Calculated properties

Formula & Space group & Case & Theory & Remark & Result \\
\hline
inverse Heusler Mn2RhGa(110) slab & No. 216 & outermost layer Mn2RhGa, subsurface Mn2RhGa & r2SCAN & - & γ_surf 1.5 J m⁻² \\
Heusler MnRu2Sn & - & - & HSE06 & not the ground state & minimum optical phonon frequency ω_min at the Γ point (imaginary modes negative) 147.6 cm⁻¹ \\
Sr2MnHgO2Se2 & No. 8 & - & PET-OMat-S (machine-learned potential) & - & Debye temperature derived from elastic moduli 225.3 K \\
Cr3Nb(PO4)6 & R3 & - & r²SCAN+U & - & convex hull distance ΔE_hull 55 meV atom⁻¹; D_calc 3.13 g/cc \\
Sc3GaO6 & R-3 & Sc vacancy & r²SCAN with HSE06 band edges & - & unpaired-spin count for q = -2 1; unpaired-spin count for q = -3 0.00 \\
Ba9SrTi10O30 & No. 75 & - & PBEsol & of the electrons alone, at long wavelengths & real part of the refractive index 2.49; birefringence magnitude 0.136 \\
CuAsS2 & No. 62 & at 300 K & r²SCAN+rVV10 & - & median heat-carrier speed in the least thermally conductive direction 1.6 km s⁻¹; median τ_ph (heat carriers, lowest-κ direction) 26 ps \\
Cu4AuZn8 & I4/mmm & - & r2SCAN & - & real part of the dielectric constant at a wavelength of 633 nm -24; Im(ε) at 633 nm 34 \\
Ca5Al2Sb6 & No. 55 & - & r²SCAN+rVV10 & - & one-dimensional r.m.s. amplitude of vibration of calcium atoms at 0 K 0.055 Å; one-dimensional r.m.s. amplitude of vibration of aluminum atoms at 0 K 0.056 Å; one-dimensional r.m.s. amplitude of vibration of antimony atoms at 0 K 0.040 Å \\
Ti3Ni4P4(001) slab & No. 6 & outermost layer Ti, subsurface P, Ni, Ni, P, Ti and Ti & r2SCAN & - & work function 3.7 eV \\
K2LaAcS4 & No. 10 & - & r²SCAN+rVV10 & - & potassium 3p occupation number per atom 6.0; DOS-weighted average of E − E_VBM over occupied K 3p states -12.34 eV; lanthanum 5d occupation number per atom 1.7; lanthanum 4f occupation number per atom 0.2; DOS-weighted average of E − E_VBM over occupied La 4f states -0.48 eV; actinium 6d occupation number per atom 1.8 \\
Ra4AcMn3O12 & R-3m & - & r²SCAN+U & - & manganese 3d occupation number per atom 4.8; normalized first moment of the occupied Mn 3d projected density of states about E_F -3.46 eV; actinium 6d occupation number per atom 1.3; normalized first moment of the occupied Ac 6d projected density of states about E_F -2.62 eV; actinium 5f occupation number per atom 0.6; normalized first moment of the occupied Ac 5f projected density of states about E_F -2.04 eV \\
Cu2MgTe3 & No. 11 & - & r²SCAN+rVV10 & - & unscreened Drude plasma energy 4.34 eV; smallest principal value of unscreened ħω_p 0.65 eV; energy of the lowest-lying plasmon 2.62 eV; transparency window width above the plasmon energy 0.00 eV; solar absorptance of an opaque sample 57 % \\
omega-niobium metal & No. 191 & -1.5% uniaxial strain along [1-100] & WC & - & electronic density of states near the Fermi level (within about 0.2 eV) 0.934 states/eV per atom; average Fermi velocity 4.448 10⁵ m/s; ΔE vs. the undeformed cell 2.136 meV atom⁻¹; σ (uniaxial, tension positive) -2.567 GPa \\
NiAgCu2 & P2/m & - & SOGGA & - & electronic density of states near the Fermi level (within about 0.2 eV) 0.517 states/eV per atom; average Fermi velocity 5.040 10⁵ m/s \\
C6H4N3NaO3S & No. 14 & - & r²SCAN+rVV10 & - & bulk modulus K 13 GPa \\
Tl(0001) [P6_3/mmc] on BN(0001) [P6_3/mmc] & - & - & r²SCAN+rVV10 with HSE06 band edges & this method failed a lab check: a barrier's change between two metals on one substrate & Schottky barrier height for electrons 2.18 eV; Schottky barrier height for holes 3.34 eV \\
Ru3Ga & No. 12 & - & r2SCAN & - & modulus of rigidity 130 GPa; E 335 GPa \\
K2Ce2S5 & Cmce & - & r²SCAN+rVV10 shifted to the HSE06 gap & - & n_a(589 nm) 2.69; b-axis refractive index at 589 nm 3.23; refractive index at 589 nm for light polarized along c 3.24 \\
Ag2MgGeTe4 & No. 82 & - & r2SCAN & - & ΔH_f -0.3 eV atom⁻¹ \\
Ca2Au2In3 & No. 12 & - & r2SCAN & - & elastic tensor component C11 82.8 GPa; elastic tensor component C12 49.5 GPa; elastic tensor component C13 43.2 GPa; elastic tensor component C22 95.3 GPa; elastic tensor component C23 51.5 GPa; elastic tensor component C33 83.1 GPa \\
Bi3In5S12(100) slab & No. 12 & outermost layer S, subsurface S and In & r2SCAN & - & γ_surf 0.3 J m⁻² \\
lithium nitridoferrate(II) & No. 2 & at 300 K & r2SCAN & - & median mean free path of heat carriers 17 nm; median group velocity v_g of the heat carriers 3.4 km s⁻¹; median heat-carrier lifetime 4.7 ps \\
TiPt2Ag & No. 139 & - & PBEsol & without LO-TO splitting & top zone-centre optical mode 230 cm⁻¹ \\